DFT results

Task: estimate the PBEsol+DMFT result for RhSb2 in P21/c (-1.2% uniaxial strain along [100]).
Answer: γ 0.258 mJ/(mol K²)

Task: estimate the PBEsol+DMFT result for Re3S4Se4Ti in P3m1.
Answer: γ 26.00 mJ/(mol K²)

Q: What does PBEsol+DMFT give for RuPdNi2 in P4/mmm?
A: The γ is 25.412 mJ/(mol K²).

Q: What does PBEsol+DMFT give for NbRh3 in Pm-3m?
A: The γ is 5.768 mJ/(mol K²).